First-principles data

We ran r2SCAN+rVV10 on Nb₃Ge (100) [Pm3̄n] deposited on BeO (101̄0) [P6₃mc] (remark: this method failed a lab check: work of separation) and found that its work of separation (WoS) is 1.07 J m⁻².
We ran r2SCAN+rVV10 on YSi₂ (103) [I4₁/amd] deposited on ScAl₃N₄ (010) [Cm] [wurtzite (11-20)] (remark: this method failed a lab check: work of separation) and found that its work of separation (WoS) is 1.38 J m⁻².
When W (110) bonded to Y₂SiO₅ (1̄11) (X2 oxyorthosilicate structure) is calculated with r2SCAN+rVV10 (remark: this method failed a lab check: a work of adhesion's change between two substrates), the interfacial cleavage energy is 1.42 J m⁻², the work of adhesion W_ad (at most 2γ_metal) is 1.42 J m⁻² and the θ_c is 130 deg.
We ran r2SCAN+rVV10 on I41/amd LuPO4(100) on P42/mnm TiO2(110) and found that its work of separation (WoS) is 0.44 J m⁻², its d_min (film–substrate) is 2.24 angstrom and its interface dipole Δ is -0.31 eV.
When I4/mmm Mn2Au(001) on P4/nmm WO3(001) is calculated with r2SCAN+rVV10 (remark: this method failed a lab check: work of separation), the work of separation (WoS) is 1.84 J m⁻².
We ran r2SCAN+rVV10 on AgMg (110) bonded to Al-terminated Ti₂AlN (0001) (211 MAX structure) and found that its interfacial cleavage energy is 2.30 J m⁻², its work of adhesion W_ad (at most 2γ_metal) is 2.18 J m⁻², its θ_c is 0 deg and its interface spacing is 2.26 angstrom.
When Ba₂ZnSb₂ (010) [Ibam] deposited on La₂SiO₅ (100) [P2₁/c] is calculated with r2SCAN+rVV10, the work of separation (WoS) is 1.17 J m⁻², the d_min (film–substrate) is 2.73 angstrom and the interface dipole Δ is 1.19 eV.
We ran r2SCAN+rVV10 on Co (100) [Fm3̄m] deposited on SrO (100) [Fm3̄m] (remark: this method failed a lab check: work of separation) and found that its work of separation (WoS) is 0.992 J m⁻².
We ran r2SCAN+rVV10 on Pd₃Sn (100) [Pm3̄m] deposited on Cu (100) [Fm3̄m] and found that its work of separation (WoS) is 3.64 J m⁻², its d_min (film–substrate) is 2.49 angstrom and its contact potential is 0.420 eV.
When P-3m1 Ag2F(01-11) on F-43m ScPdSb(110) is calculated with r2SCAN+rVV10 (remark: this method failed a lab check: work of separation), the work of separation (WoS) is 2.36 J m⁻².
When P21/c Co2Al9(001) on P-4m2 InGaAs2(100) [zincblende (110)] is calculated with r2SCAN+rVV10 (remark: this method failed a lab check: work of separation), the work of separation (WoS) is 1.49 J m⁻².
When P-4m2 InGaAs2(100) [zincblende (110)] on I-42m Cu2HgSiTe4(001) is calculated with r2SCAN+rVV10, the work of separation (WoS) is 0.50 J m⁻², the d_min (film–substrate) is 2.32 angstrom and the interface dipole Δ is 0.00 eV.
When YIr₂ (111) [Fd3̄m] deposited on PdTe (0001) [P6₃/mmc] is calculated with r2SCAN+rVV10, the work of separation (WoS) is 2.85 J m⁻² and the d_min (film–substrate) is 2.53 angstrom.
We ran r2SCAN+rVV10 on HoMg (110) [Pm3̄m] deposited on NdPt₂ (110) [Fd3̄m] and found that its work of separation (WoS) is 3.28 J m⁻², its d_min (film–substrate) is 2.58 angstrom and its contact potential is 0.03 eV.
We ran r2SCAN+rVV10 on Y (0001) bonded to Ti-terminated Ti₃AlC₂ (0001) (312 MAX structure) and found that its interfacial cleavage energy is 3.14 J m⁻², its work of adhesion W_ad (at most 2γ_metal) is 2.42 J m⁻², its θ_c is 0 deg and its interface spacing is 2.92 angstrom.
We ran r2SCAN+rVV10 on SnTe (100) [Fm3̄m] deposited on PbTe (100) [Fm3̄m] and found that its work of separation (WoS) is 0.639 J m⁻², its d_min (film–substrate) is 3.20 angstrom and its interface dipole Δ is -0.000165 eV.
We ran r2SCAN+rVV10 on Im-3m Mo(110) on Cmce CoGe2(201) and found that its work of separation (WoS) is 4.06 J m⁻², its d_min (film–substrate) is 2.45 angstrom and its contact potential is -0.204 eV.
When PbI₂ (0001) [P6₃mc] [4H polytype] deposited on KErTe₂ (101̄1) [R3̄m], lattice match 2 is calculated with r2SCAN+rVV10, the work of separation (WoS) is 0.166 J m⁻², the d_min (film–substrate) is 3.35 angstrom and the interface dipole Δ is 0.249 eV.
When Fm-3m BaF2(110) on Pca21 ZrO2(110), fit 2 is calculated with r2SCAN+rVV10, the work of separation (WoS) is 1.19 J m⁻², the d_min (film–substrate) is 2.12 angstrom and the interface dipole Δ is -1.70 eV.
When Ni₂Ge (101) [Pnma] deposited on W (111) [Im3̄m] is calculated with r2SCAN+rVV10, the work of separation (WoS) is 4.57 J m⁻², the d_min (film–substrate) is 2.46 angstrom and the contact potential is 0.568 eV.
When AlInN₂ (100) [Pmc2₁] [wurtzite (11-20)] deposited on TiO₂ (101) [I4₁/amd] is calculated with r2SCAN+rVV10, the work of separation (WoS) is 1.63 J m⁻², the d_min (film–substrate) is 1.75 angstrom and the interface dipole Δ is 0.577 eV.
We ran r2SCAN+rVV10 on BaZrO₃ (100) [Pm3̄m] deposited on GeTe (100) [Fm3̄m] and found that its work of separation (WoS) is 0.60 J m⁻², its d_min (film–substrate) is 3.17 angstrom and its interface dipole Δ is 0.40 eV.
When PbF₂ (111) [Fm3̄m] deposited on SnS₂ (0001) [P3̄m1] is calculated with r2SCAN+rVV10, the work of separation (WoS) is 0.257 J m⁻², the d_min (film–substrate) is 3.16 angstrom and the interface dipole Δ is 0.256 eV.
When P-4m2 Si3Ge(110) [diamond structure (100)] on I4/mmm BaO2(001) is calculated with r2SCAN+rVV10, the work of separation (WoS) is 1.89 J m⁻², the d_min (film–substrate) is 1.55 angstrom and the interface dipole Δ is 0.374 eV.